Simulation summary

* BiCu₂F₆ (C2/m, No. 12): DFT-r2SCAN F_vib(50 K) 37 meV per atom, F_vib(100 K) 33 meV per atom, F_vib(200 K) 14 meV per atom, F_vib(298 K) -14 meV per atom, F_vib(600 K) -142 meV per atom, F_vib(1000 K) -371 meV per atom